First-principles data

Formula & Symmetry & Theory & Single-crystal elastic constant C11 [GPa] & Single-crystal elastic constant C12 [GPa] & Single-crystal elastic constant C44 [GPa] \\
\hline
Rb2HgTe & Fm-3m & r²SCAN+rVV10 & 25.3 & 13.0 & 13.4 \\